Calculated properties

## CuNa5F8 (Cmmm)
r2SCAN shifted to the HSE06 gap results
threshold energy for direct absorption of 1 per micrometer: 4.12 eV
calculated offset of the absorption onset above the band gap: 0.15 eV
threshold energy for direct absorption of 10 per micrometer: 4.74 eV
coefficient of direct absorption for 589 nm light: 0.00 per μm
ideal solar cell efficiency for a 0.5 μm thick absorber with direct absorption only: 0.0 %

## W2VYO8 (P2/c)
r2SCAN+U shifted to the HSE06 gap results
refractive index n (λ → ∞): 2.55
ion-clamped dielectric constant: 6.51
refractive index at 589 nm: 2.43
birefringence in the long-wavelength limit: 0.585
birefringence at a wavelength of 589 nm: 0.218
threshold energy for direct absorption of 1 per micrometer: 1.03 eV

## AgLa (Pm-3m)
HSE06 results
density of states within about 0.2 eV of the Fermi energy: 0.599 states/eV per atom
average Fermi velocity: 7.124 10⁵ m/s

## Co2YNaF8 (Cmmm)
HSE06 results
calculated VBM–CBM gap: 5.03 eV